Calculations on BiNiCrO5 in P-1 with r2SCAN+U yield a shortest Cr–O bond length of 1.66 angstrom, a shortest Ni–O bond length of 2.03 angstrom and a shortest Bi–O bond length of 2.12 angstrom.